Within hybrid DFT (HSE06), C8H16Br2S2Se in C2/c, #15 is found to have a calculated Eg^dir of 3.14 eV and a calculated Eg^SOC of 3.10 eV.

Mg2Y3Sc in P4/mmm (-1.5% uniaxial strain along [100]) was studied in DFT (PBEsol) (remark: without LO-TO splitting), where its highest Γ-point phonon frequency equals 228 cm⁻¹.

NiCr2S4 in Fd-3m, #227 was studied in DFT (r2SCAN), where its ε1 at 633 nm equals 9.0 and its Im(ε) at 633 nm equals 5.5.

ordered In0.5Ga0.25Al0.25Sb0.5As0.5 in Cm, #8 (+1.6% uniaxial strain along [001]) was studied in DFT (r2SCAN), where its volume equals 29 Å³ per atom.

Within r²SCAN with HSE06 band edges, Ba substituting for Cs (BaCs) in Cs2HfF6 (cesium hexafluorohafnate) in P-3m1, #164 (remark: further charges may be stable) is found to have a zero-phonon line for hole capture in charge state 0 of 7.48 eV, a relaxation energy for hole capture in charge state 0 of 1.68 eV, an average phonon energy ⟨ħω⟩ for hole trapping at a defect of charge 0 of 46 meV, a lower-bound Huang-Rhys factor for capture of a hole by the defect with charge 0 of 36.7, a classical hole capture barrier (q = 0) of 4.99 eV and a peak photon energy emitted if hole capture by the 0 charge state is radiative of 5.80 eV.

La8Y2Mg in C2/m, #12 was studied in DFT (r2SCAN), where its La 5d orbital occupancy per atom equals 2.4, its occupied La 5d band center relative to the Fermi level equals -0.90 eV, its La 4f orbital occupancy per atom equals 0.1, its occupied La 4f band center relative to the Fermi level equals -0.53 eV, its Y 4d orbital occupancy per atom equals 1.8 and its occupied Y 4d band center relative to the Fermi level equals -0.83 eV.

Within DFT (r2SCAN), Sc4C2ON in I-4m2, #119 is found to have a volume of 12 Å³ per atom.

LaFeGa2 in Cmmm, #65 was studied in DFT (r2SCAN), where its La 5d orbital occupancy per atom equals 2.1, its occupied La 5d band center relative to the Fermi level equals -2.03 eV, its La 4f orbital occupancy per atom equals 0.1, its occupied La 4f band center relative to the Fermi level equals -1.43 eV, its Fe 3d orbital occupancy per atom equals 6.6 and its occupied Fe 3d band center relative to the Fermi level equals -2.97 eV.